First-principles data

At the r²SCAN level, BaAgGa2Sn (Imm2) shows a unscreened plasma energy of free electrons of 4.60 eV, a least unscreened plasma energy over polarisations of 3.57 eV, a lowest plasmon of 11.36 eV, a plasmonic quality −ε1/ε2 at 633 nm of 0.11, a sunlight absorbed by an opaque piece of 39 % and a daylight through a 10 nm film of 27 %. At the r²SCAN level, AgLiF₅ (I4̄, tetragonal) shows a unscreened plasma energy of free electrons of 3.08 eV, a least unscreened plasma energy over polarisations of 0.06 eV, a lowest plasmon of 4.19 eV, an interband onset of 14.76 eV, a width of clear window above plasmon of 10.56 eV and a sunlight absorbed by an opaque piece of 60 %. According to r²SCAN, BaCa2Mg (I4/mmm) has a unscreened plasma energy of free electrons of 2.32 eV, a least unscreened plasma energy over polarisations of 2.25 eV, a lowest plasmon of 8.42 eV, a plasmonic quality −ε1/ε2 at 633 nm of 1.2, a sunlight absorbed by an opaque piece of 36 % and a daylight through a 10 nm film of 55 %. According to r²SCAN, Sc3MgO (Cm) has a unscreened plasma energy of free electrons of 1.79 eV, a least unscreened plasma energy over polarisations of 1.45 eV, a lowest plasmon of 9.35 eV, a plasmonic quality −ε1/ε2 at 633 nm of 0.20, a sunlight absorbed by an opaque piece of 46 % and a daylight through a 10 nm film of 34 %. According to r²SCAN, Ca2MgPt2 (C2/c) has a unscreened plasma energy of free electrons of 3.46 eV, a least unscreened plasma energy over polarisations of 2.62 eV, a lowest plasmon of 8.48 eV, a plasmonic quality −ε1/ε2 at 633 nm of 0.21, a sunlight absorbed by an opaque piece of 43 % and a daylight through a 10 nm film of 35 %. According to r²SCAN, PbZnCa (P6₃/mmc, hexagonal) has a unscreened plasma energy of free electrons of 1.71 eV, a least unscreened plasma energy over polarisations of 0.80 eV, a lowest plasmon of 12.01 eV, a sunlight absorbed by an opaque piece of 41 %, a daylight through a 10 nm film of 17 % and a width of hyperbolic range of 0.00 eV. At the r²SCAN level, MgNiRh2C (P4/mmm) shows a unscreened plasma energy of free electrons of 2.08 eV, a least unscreened plasma energy over polarisations of 1.92 eV, a lowest plasmon of 16.25 eV, a plasmonic quality −ε1/ε2 at 633 nm of 0.24, a sunlight absorbed by an opaque piece of 41 % and a daylight through a 10 nm film of 24 %. At the r²SCAN level, PdCoFe₆ (R3̄m, rhombohedral) shows a unscreened plasma energy of free electrons of 5.83 eV, a lowest plasmon of 8.63 eV, a plasmonic quality −ε1/ε2 at 633 nm of 0.19, a sunlight absorbed by an opaque piece of 35 %, a daylight through a 10 nm film of 22 % and a width of hyperbolic range of 0.00 eV.